Computed values

formula & space group & theory & result \\
\hline
KBO2 (potassium metaborate) & R-3c & optB88-vdW & computed lowest direct bandgap 4.32 eV \\
RbHgIrCl6 & P312 & DFT-HSE06 & computed lowest direct bandgap 3.57 eV; computed SOC-corrected band gap 3.13 eV; computed direct gap Eg,dir with spin-orbit coupling included 3.32 eV \\
Li5SrMgBi2Sb & R3m & HSE06+D3 & computed lowest direct bandgap 1.45 eV; ρ 5.39 g/cc; energy above the convex hull of competing phases 13 meV per atom \\
C12H8BrFO & Cc & DFT-HSE06 & computed lowest direct bandgap 4.34 eV; computed SOC-corrected band gap 4.29 eV \\